Computed values

With GFN1-xTB (tight binding), we obtain for ω-Nb (P6/mmm) a unit cell volume (3 atoms) of 59.45 Å³ and a volume per atom of 19.82 Å³.
Calculations on CS2 (Cmce, #64) with r²SCAN+rVV10 yield a unit cell volume (12 atoms) of 300.8 Å³.
With PET-MAD-S 1.6 (machine-learned potential), we obtain for H2Mg2PRa2Sb (Pm, #6) a unit cell volume of 206.0 Å³ and a number of formula units Z of 1.
With r2SCAN meta-GGA, we obtain for As3GaP2Sb4 (R3m, #160) a unit cell volume (hexagonal axes) of 999.0 Å³ and a number of formula units Z of 3.